Calculated properties

r2SCAN+rVV10 gives CuCF₆ (P2₁, no. 4) a formation energy from the elements of -1.96 eV per atom.
r²SCAN predicts that PrPtF₇ (P2₁/c, no. 14) has an effective hole mass along a direction tilted 2° from the normal to the b–c plane of 6.3 m_e, a hole effective mass along b of 11 m_e and a hole effective mass at 2 degrees from the crystallographic c direction of 14 m_e.
r2SCAN+U gives Cs₂ZnMnF₆ (Fm3̄m, no. 225) a calculated energy gap of 4.10 eV.
HSE gives ScCrF₆ (Fm3̄m, no. 225) a HSE06 bulk modulus of 109 GPa, a G_HSE06 of 51 GPa and an elastic modulus E at the HSE06 level of 132 GPa.
r2SCAN+rVV10 gives amorphous Si₀.₇₅Zr₀.₂₅ON₀.₆₆₇ (remark: a learned potential made the glass; this method failed its lab check; its conductivities tend to be low) a thermal conductivity (Allen-Feldman, 300 K) of 0.893 W/(m·K) and an α(300 K) of 0.443 mm²/s.
r²SCAN predicts that Fr₂KLaF₆ (Fm3̄m, no. 225) has an electron DOS effective mass of 0.43 m_e, an effective conduction band density of states (300 K) of 7.2e+18 cm⁻³, a splitting between the lowest and second-lowest conduction bands of 1.00 eV, a hole effective mass m_h* of 4.1 m_e, a m_h* (DOS) of 24 m_e and an effective density of states in the valence band at 300 K of 2.9e+21 cm⁻³.
r²SCAN gives Sr7CaRh2O12 (R32) a conduction-band effective mass parallel to the ab plane of 5.7 m_e and an electron effective mass along c of 7.0 m_e.
r2SCAN with HSE06 band edges predicts that a substitutional aluminum impurity at the germanium site in SrGeTeO₆ (P312, no. 149) (remark: further charges may be stable) has a number of unpaired electrons in the 0 charge state of 1 and a number of unpaired electrons in the -1 charge state of 0.00.
r²SCAN gives Mg₂Hf₃Zn₂ (Cmmm, no. 65) a color coordinate L* of 84, an a* value of -2, a yellowness (b*) of 1 and a chroma (C*_ab) of 2.
r²SCAN predicts that Ce5N4F (C2/m) has a mean Ce Bader volume of 19.2 Å3, a mean N Bader volume of 14.5 Å3 and a mean F Bader volume of 11.7 Å3.
r2SCAN with HSE06 band edges gives K on Cd's site in K2Cd(SeO3)2 (R-3m) (in the growth that favours it most) (remark: further charges may be stable) a ΔH_f (E_F = E_VBM + E_g/2) of 0.19 eV.
r²SCAN gives PtAuAl₄ (P4/mmm, no. 123) a density of states at the Fermi level with spin-orbit coupling of 0.35 per eV per atom.
GGA-PBEsol predicts that ScGaAlInN₄ (Pm, no. 6) has a static ε_r of 11.4.
r²SCAN gives Ag₃BS₃ (C2/c, no. 15) a distance to the convex hull of 0.0 meV/atom, an E_coh of 3.65 eV per atom and a density of 5.24 g/cc.
r²SCAN predicts that AgZn₈Ga₂ (C2/m, no. 12) has a width of the hyperbolic region of 0.00 eV and a mean imaginary part of the interband dielectric function from 800 to 2500 nm of 84.
r²SCAN gives La3ScGe2 (Immm) an unscreened plasma energy of the conduction electrons of 2.26 eV, a lowest of the three principal unscreened plasma energies of 1.70 eV, a lowest volume plasmon energy E_p of 13.09 eV, a solar absorptance α_s (opaque) of 50 %, a light transmittance τ_v of a 10 nm layer of 30 % and a width of the hyperbolic region of 0.00 eV.